AlGaN (25% Al)/AlGaN (43.75% Al) heterostructure grown on GaN(0001) by HSE06 + SOC (remark: this method failed a lab check: barrier for holes) => Ev(Al0.25Ga0.75N) - Ev(Al0.4375Ga0.5625N) 0.084 eV
PrCo2Ge2 (space group I4/mmm) by r2SCAN meta-GGA => R(450 nm) 40 %, R(550 nm) 45 %, R(633 nm) 44 %, R(650 nm) 44 %